formula	space group	functional	result
TlInPo2	I4/mcm, tetragonal	r²SCAN+rVV10	In–Po nearest-neighbor distance 2.92 Å; Tl–Po nearest-neighbor distance 3.66 Å
Li2GdHoF8	I-4, tetragonal	r²SCAN	Li–F nearest-neighbor distance 1.89 Å; Ho–F nearest-neighbor distance 2.23 Å; Gd–F nearest-neighbor distance 2.29 Å
KNdSiS4	P21, monoclinic	r²SCAN+rVV10	Si–S nearest-neighbor distance 2.09 Å; Nd–S nearest-neighbor distance 2.85 Å; K–S nearest-neighbor distance 3.21 Å
Fe3Pd	Fm-3m, cubic	r²SCAN	NN Fe–Fe separation 2.56 Å; Fe–Pd nearest-neighbor distance 2.56 Å
Li4Ni3Mn(PO4)4	Pm	r²SCAN+U	P–O nearest-neighbor distance 1.52 Å; Ni–O nearest-neighbor distance 2.02 Å; Li–O nearest-neighbor distance 2.07 Å; Mn–O nearest-neighbor distance 2.11 Å
Sr2Cu4Sb3As	P-4m2, tetragonal	r²SCAN	Cu–Sb nearest-neighbor distance 2.58 Å; Cu–As nearest-neighbor distance 2.60 Å; Sr–Sb nearest-neighbor distance 3.41 Å
RhPd3B2	Pm	r²SCAN	Rh–B nearest-neighbor distance 2.04 Å; Pd–B nearest-neighbor distance 2.12 Å
Pd2PtZn2	Cmmm, orthorhombic	r²SCAN	Pd–Zn nearest-neighbor distance 2.57 Å; Pt–Zn nearest-neighbor distance 2.65 Å
BaPd2Sn3	C2/m, monoclinic	r²SCAN	Pd–Sn nearest-neighbor distance 2.70 Å; Ba–Pd nearest-neighbor distance 3.36 Å; Ba–Sn nearest-neighbor distance 3.48 Å
La6Fe2In	Immm, orthorhombic	r²SCAN	NN Fe–Fe separation 2.28 Å; La–Fe nearest-neighbor distance 2.98 Å; La–In nearest-neighbor distance 3.28 Å
Hf3NiPd3As4	Pm, monoclinic	r²SCAN	Ni–As nearest-neighbor distance 2.40 Å; Pd–As nearest-neighbor distance 2.45 Å; Hf–As nearest-neighbor distance 2.62 Å
Y2PdAuGa4	Amm2	r²SCAN	NN Ga–Ga separation 2.54 Å; Pd–Ga nearest-neighbor distance 2.64 Å; Au–Ga nearest-neighbor distance 2.69 Å; Y–Pd nearest-neighbor distance 2.95 Å; Y–Au nearest-neighbor distance 2.98 Å
C10H2F4O2S	P-1	r²SCAN+rVV10	C–H nearest-neighbor distance 1.08 Å; C–F nearest-neighbor distance 1.33 Å; NN C–C separation 1.36 Å; C–O nearest-neighbor distance 1.37 Å; C–S nearest-neighbor distance 1.71 Å
K2PdHgH6	Fm-3m, cubic	r²SCAN	Pd–H nearest-neighbor distance 1.64 Å; Hg–H nearest-neighbor distance 2.52 Å; K–H nearest-neighbor distance 2.98 Å
Tl2HgMnBr6	P-1, triclinic	r²SCAN+U+rVV10	Hg–Br nearest-neighbor distance 2.60 Å; Mn–Br nearest-neighbor distance 2.62 Å; Tl–Br nearest-neighbor distance 3.29 Å
GdCuO3	Pnma, orthorhombic	r²SCAN	Cu–O nearest-neighbor distance 1.84 Å; Gd–O nearest-neighbor distance 2.34 Å
PtGaSn	F-43m, cubic	r²SCAN	Pt–Ga nearest-neighbor distance 2.69 Å; Pt–Sn nearest-neighbor distance 2.69 Å
Ge2SiO6	Ibam, orthorhombic	r²SCAN	Si–O nearest-neighbor distance 1.63 Å; Ge–O nearest-neighbor distance 1.73 Å
Cs2Mo3O9(SeO3)	P63, hexagonal	r²SCAN	Mo–O nearest-neighbor distance 1.71 Å; Se–O nearest-neighbor distance 1.71 Å; Cs–O nearest-neighbor distance 3.05 Å
MnFeB2	P21/m, monoclinic	r²SCAN	NN B–B separation 1.78 Å; Fe–B nearest-neighbor distance 2.15 Å; Mn–B nearest-neighbor distance 2.16 Å
HfPd	Cmcm, orthorhombic	r²SCAN	Hf–Pd nearest-neighbor distance 2.77 Å
Na2TlFeO4	P2/m, monoclinic	r²SCAN+U	Fe–O nearest-neighbor distance 2.07 Å; Tl–O nearest-neighbor distance 2.26 Å; Na–O nearest-neighbor distance 2.35 Å
TlSb3S5	P21/c, monoclinic	r²SCAN+rVV10	Sb–S nearest-neighbor distance 2.44 Å; Tl–S nearest-neighbor distance 3.04 Å
Na2U2PuSe6	C2/m, monoclinic	r²SCAN+rVV10	U–Se nearest-neighbor distance 2.87 Å; Pu–Se nearest-neighbor distance 2.92 Å; Na–Se nearest-neighbor distance 3.02 Å